beta-MnNi, N interstitial defect (Nᵢ) by r2SCAN meta-GGA -> N–host binding energy for a single guest atom -0.38 eV, lattice volume expansion due to a single nitrogen interstitial 7.4 Å3, change in total cell magnetisation on addition of one nitrogen atom -2.27 Bohr magnetons